Calculated properties

Task: estimate the r²SCAN result for LaNb3O9 (P2_1/m).
Answer: conduction-band effective mass 1.10 m₀

Q: What does r²SCAN give for SrPtIn2 (Cmcm)?
A: The shortest Pt–In bond length is 2.79 Å and the shortest Sr–Pt bond length is 3.09 Å.

In experiments on Al on Al2O3, the work of adhesion is 0.95 J/m² (liquid metal, sessile drop).
Q: What does r2SCAN+rVV10 give for an Al(111)/corundum-structured Al2O3(11−20) stack (remark: this method failed a lab check: a work of adhesion's change between two substrates)?
A: The work of separation is 1.07 J m⁻², the adhesion work (no more than twice the surface energy of the metal) is 1.07 J m⁻² and the Young's contact angle is 87.7 deg.

Task: estimate the HSE06 with spin–orbit coupling result for electrons in Na2Ca2(CO3)3 (Amm2).
Answer: 300 K Seebeck coefficient when doped to 1e+18 carriers per cubic centimeter -453 uV/K, 300 K Seebeck coefficient when doped to 1e+19 carriers per cubic centimeter -259 uV/K, 300 K Seebeck coefficient when doped to 1e+20 carriers per cubic centimeter -95 uV/K and 300 K Seebeck coefficient when doped to 1e+21 carriers per cubic centimeter -21 uV/K

Task: estimate the r2SCAN+rVV10 result for Ca4PtBiO (I4mm).
Answer: real part of the relative permittivity at 633 nm 13 and Im(ε) at 633 nm 3.6

Task: estimate the r2SCAN+D3(BJ) result for W3ZrS7Te (P3m1) (at 2 gigapascals).
Answer: mean atomic volume 19.0 Å³ per atom

Task: estimate the r2SCAN+rVV10 result for LiBiIn2Cl6 (P2_1/c).
Answer: mean Li Bader volume 3.7 Å^3, mean Bi Bader volume 19.6 Å^3, mean In Bader volume 29.9 Å^3 and mean Cl Bader volume 30.8 Å^3

Q: What does r²SCAN give for YSnO2N (P6_3cm)?
A: The number of electrons in occupied 4d states per Y atom is 1.2, the centre of gravity of the occupied Y 4d states with respect to the top of the valence band is -2.47 eV, the number of electrons in occupied 5s states per Sn atom is 0.9, the centre of gravity of the occupied Sn 5s states with respect to the top of the valence band is -7.29 eV, the number of electrons in occupied 5p states per Sn atom is 1.1 and the centre of gravity of the occupied Sn 5p states with respect to the top of the valence band is -3.25 eV.

Task: estimate the r²SCAN result for LaS2 (Pnma).
Answer: elastic constant C11 132 GPa, elastic constant C12 41.4 GPa, elastic constant C13 37.6 GPa, elastic constant C22 145 GPa, elastic constant C23 47.1 GPa and elastic constant C33 116 GPa

Task: estimate the r²SCAN result for MgTiF6 (Fm-3m) (remark: doubtful).
Answer: hole eff. mass (directional harmonic avg.) 3.092 m₀

Task: estimate the r2SCAN+rVV10 result for CeScSb (I4/mmm).
Answer: percent a-axis strain at 1% volumetric strain 0.36 and % change in c per 1% change in cell volume 0.29

Task: estimate the r2SCAN+U result for InCrF4 (C2/c).
Answer: electric field gradient (EFG) V_zz at indium nuclei -5.27 ×10²¹ V/m², quadrupole asymmetry parameter for indium 0.26, size of the In NMR quadrupolar coupling C_Q 98.4 MHz, highest In NQR frequency 16.3 MHz, electric field gradient (EFG) V_zz at chromium nuclei -4.28 ×10²¹ V/m² and quadrupole asymmetry parameter for chromium 0.04

Q: What does rVV10 give for HfSn3S3Se5 (P3m1) (remark: without LO-TO splitting)?
A: The highest-frequency Γ mode without LO–TO splitting is 297 1/cm.

Task: estimate the r²SCAN result for thortveitite-type Tm2Si2O7.
Answer: conduction-band effective mass at 31° from the a axis 0.48 m₀, m_e* at 31° from the ab-plane normal 0.51 m₀ and b-axis electron effective mass 0.53 m₀

Q: What does r²SCAN give for Bi2Si2O7 (010) (C2/m)?
A: The surface energy per unit area is 0.47 J m⁻².

Task: estimate the r²SCAN result for K2SrNb6Cl18 (R-3).
Answer: G-modulus 13.1 GPa, elastic modulus (E) 33.3 GPa, Poisson's ratio 0.27, mass density 3.39 g/cc, incompressibility K 23.6 GPa and elastic anisotropy index Aᵁ 0.77

Q: What does r2SCAN+rVV10 give for Ca3SbP (Pnma) (at 600 K)?
A: The frequency ω at which the normalized cumulative κ_L reaches 50% is 114 1/cm and the frequency ω at which the normalized cumulative κ_L reaches 90% is 242 1/cm.

Q: What does GGA-PBEsol give for Ta2FeCoNi4 (Cmmm)?
A: The mean atomic volume is 11.9 Å³ per atom.

In experiments on RbOH (P21/m), the density is 3.2 g/cm³ (298 K).
Task: estimate the r²SCAN result for RbOH (P2_1/m).
Answer: mass density 3.38 g/cc, energy relative to the most stable decomposition products 16 meV atom⁻¹ and cohesive energy (E_coh) 3.37 eV/atom

Task: estimate the r2SCAN+U+rVV10 result for LiNi2ScO4 (Cmmm).
Answer: ΔE_f -2.24 eV/atom

Task: estimate the GGA-PBEsol result for LuCoIrGe2 (I-4m2) (constrained to the LaCoIrGe2 lattice).
Answer: softest optical mode frequency at q = 0 (negative if unstable) 65.92 1/cm

Q: What does r²SCAN give for D019 WIr3 (P6_3/mmc)?
A: The reflectance dip wavelength is 610 nm and the reflectance at the dip is 54 %.

Task: estimate the r²SCAN result for Co3Ni3Rh2 (Pmmn).
Answer: ΔE_f -0.02 eV/atom

Q: What does r²SCAN give for Mg3In3Ga2 (C2/m)?
A: The L* value is 95, the CIE 1976 a* coordinate is 1, the yellowness (b*) is 0.00 and the C* value in CIELAB color space is 1.